{"formula": "O₃PbTi", "sg": "Amm2", "xc": "r2SCAN", "unit-cell volume [Å³]": 125.8, "number of atoms in the cell": 10, "volume per atom [Å³]": 12.58}
{"formula": "AlGa₂InS₆", "sg": "Cm", "xc": "r2SCAN", "unit-cell volume [Å³]": 417.8, "number of formula units Z": 2, "volume per atom [Å³]": 20.89}
{"formula": "LiTa(BO3)2", "sg": "R-3", "xc": "HSE06", "unit-cell volume (hexagonal axes, Z = 3) [Å³]": 300.0}
{"formula": "BaMgGa2", "sg": "P21/m", "xc": "r2SCAN", "unit-cell volume (Z = 2) [Å³]": 228.3}